We ran HSE06 on La1 O1 Se2 V1 (space group C2/m) (remark: other calculations of this phase find no net moment) and found that its total spin moment is 2.0 μB per formula unit.

When Cl6 Ti1 Y1 (space group Fm-3m) is calculated with PBEsol (remark: another spin order may be lower), the total spin moment is 1.00 μB per formula unit.

We ran r2SCAN on Ni2 Sn1 Tb2 (space group Immm) (remark: 4f moments left out) and found that its total spin moment is 0.00 μB per formula unit.

When CaPd3Be (space group Pm-3m) is calculated with r2SCAN, the total spin moment is 0.00 μB per formula unit.